Simulation summary

Formula & Symmetry & Functional & Result \\
\hline
Au6 La2 Zn1 & P-3m1, No. 164 & DFT-r2SCAN & cell volume V 194.8 Å³; number of formula units Z 1; volume per atom 21.65 Å³ \\
Al35 H3 N36 & P3m1, No. 156 & DFT-r2SCAN & unit-cell volume 753.3 Å³; number of atoms in the cell 74 \\
Sc4SeS4 & C2221 & DFT-r2SCAN & unit cell volume 735.5 Å³; number of atoms in the cell 36; volume per atom 20.43 Å³ \\
Cr1 Fr1 S2 & R-3m, No. 166 & MS2 & volume of the unit cell (hexagonal axes) 280.6 Å³; number of formula units Z 3; volume per atom 23.39 Å³ \\